{"formula": "L12 Pt3Fe", "sg": "Pm-3m", "xc": "r2SCAN", "remark": "not the ground state", "volume of the conventional unit cell [Å³]": 59.24, "number of formula units Z": 1}
{"formula": "Ru2Hf2C3", "sg": "C2/m", "xc": "r2SCAN", "volume of the conventional unit cell [Å³]": 173.8, "number of atoms in the cell": 14}